Cs<sub>4</sub>OBr<sub>2</sub> (I4/mmm) by HSE06 => conventional cell volume (14 atoms) 617.8 Å³
Al<sub>4</sub>AsPSe<sub>3</sub> (P-6m2) by MACE-MPA-0 (machine-learned potential) => conventional cell volume 204.2 Å³, number of formula units Z 1, volume per atom 22.69 Å³
SrRhIrGe2 (I-4m2) by N12 => conventional cell volume 183.9 Å³, number of formula units Z 2, volume per atom 18.39 Å³
CoVO<sub>4</sub> (Cmmm) by CHGNet 0.3.0 (machine-learned potential) => conventional cell volume (12 atoms) 116.6 Å³
antifluorite dipotassium monoxide by PET-OMAD-S (machine-learned potential) => conventional cell volume 253.9 Å³, number of atoms in the cell 12
disilver oxalate (P2<sub>1</sub>/c) by r²SCAN+rVV10 => conventional cell volume (16 atoms) 186.1 Å³
ZnCd<sub>3</sub>S<sub>4</sub> (I-42m) by PET-OMat-S (machine-learned potential) => conventional cell volume 392.3 Å³, number of formula units Z 2, volume per atom 24.52 Å³
Hg<sub>2</sub>Sn<sub>2</sub>AsSb<sub>3</sub> (Cm) by r2SCAN => conventional cell volume (32 atoms) 1075 Å³
AgPbBr3 (Pm) by r2SCAN => conventional cell volume 184.7 Å³, number of atoms in the cell 5, volume per atom 36.95 Å³
η-AuSn<sub>4</sub> (Ccce) by rSCAN => conventional cell volume (Z = 4) 508.5 Å³
NaScO<sub>2</sub> (P6<sub>3</sub>/mmc) by r2SCAN => conventional cell volume 93.92 Å³, number of atoms in the cell 8
Y<sub>5</sub>Co<sub>2</sub> (C2/c) by PBE => conventional cell volume (Z = 4) 701.7 Å³
hcp elemental lithium by LDA => conventional cell volume (2 atoms) 37.72 Å³
sodium monoxide (Fm-3m) by MS2 => conventional cell volume (12 atoms) 165.6 Å³
Zr<sub>2</sub>MoRh<sub>3</sub> (R-3m) by PBE => conventional cell volume (hexagonal axes, Z = 3) 306.7 Å³
CaMnIn<sub>4</sub>S<sub>8</sub> (R3m) by r2SCAN => conventional cell volume (hexagonal axes) 990.4 Å³, number of atoms in the cell 42
GaInSb<sub>2</sub> (P3m1) by PBE => conventional cell volume 133.1 Å³, number of formula units Z 1
Pd<sub>4</sub>Pt<sub>5</sub>In<sub>2</sub>Sn (P4/mmm) by r2SCAN => conventional cell volume 193.3 Å³, number of atoms in the cell 12, volume per atom 16.11 Å³
Li8MgGe (R-3m) by PBE => conventional cell volume (hexagonal axes, Z = 3) 530.4 Å³, volume per atom 17.68 Å³
CsGe (P-43n) by r2SCAN => conventional cell volume (Z = 32) 2605 Å³, volume per atom 40.71 Å³
C12H14CuN4O5 (C2) by r²SCAN+rVV10 => conventional cell volume (72 atoms) 656.6 Å³
Ni<sub>8</sub>P<sub>2</sub>S (C2/m) by r2SCAN => conventional cell volume (Z = 2) 240.2 Å³
Mg<sub>2</sub>SeS (P4/mmm) by PBEsol => conventional cell volume 75.32 Å³, number of atoms in the cell 4
SnSiO<sub>4</sub> (P2) by PET-OMat-S (machine-learned potential) => conventional cell volume 265.7 Å³, number of atoms in the cell 18, volume per atom 14.76 Å³